When vacancy-ordered double perovskite Cs2GeCl6 in Fm-3m is calculated with MACE-MPA-0+D3(BJ) (machine-learned potential), the volume of the conventional unit cell (Z = 4) is 1094 Å³.